| formula | symmetry | method | remark | result |
|---|---|---|---|---|
| Sr2UMgO6 | Fm-3m | HSE06 | - | formation energy -3.13 eV atom⁻¹ |
| V on Ga2AsSb(110) | - | r2SCAN with HSE06 band edges | this method failed a lab check: a barrier's change between two contacts on one III–V crystal; this method failed a lab check: a barrier's change between two nitrides or other such compounds on Si or Ge | Φ<sub>Bp</sub> 0.36 eV |
| tetragonal BaRhPtGe<sub>2</sub> | I-4m2 | r2SCAN | - | formation energy -0.79 eV atom⁻¹ |
| orthorhombic BaSn<sub>2</sub>Bi | Cmcm | r2SCAN+rVV10 | metallic, and in good metals electrons carry most of the heat | Pugh ratio (K/G) 2.79; longitudinal speed of sound 2.69 km s⁻¹; transverse acoustic velocity 1.33 km s⁻¹; Debye sound velocity v<sub>D</sub> 1.49 km s⁻¹; Debye temperature T<sub>D</sub> 136 K; minimum phonon thermal conductivity 0.28 W m⁻¹ K⁻¹ |
| YPSe2S2 | P-1 | r2SCAN+rVV10 | - | modulus of rigidity 12.4 GPa; elastic modulus (E) 31.7 GPa; Poisson's ratio σ 0.28; D<sub>calc</sub> 3.82 g/cm³; bulk modulus −V(∂P/∂V) 20.3 GPa; A<sub>U</sub> 2.5 |
| orthorhombic NiTe<sub>5</sub> | Cmmm | r2SCAN+rVV10 | - | overall nucleus-to-nucleus thickness of the 2D sheet 4.47 angstrom; interlayer d-spacing of the bulk 7.49 angstrom; closest atomic contact between neighboring layers 3.60 angstrom |
| Zn6InGa2 | P4/mmm | r2SCAN | - | C<sub>11</sub> 114 GPa; C<sub>12</sub> 39.8 GPa; C<sub>13</sub> 52.2 GPa; C<sub>33</sub> 104 GPa; C<sub>44</sub> 13.1 GPa; C<sub>66</sub> 4.8 GPa |
| orthorhombic WNi<sub>5</sub>Pt<sub>6</sub> | Immm | r2SCAN + spin-orbit coupling | - | magnetization due to electron spin 0.15 T |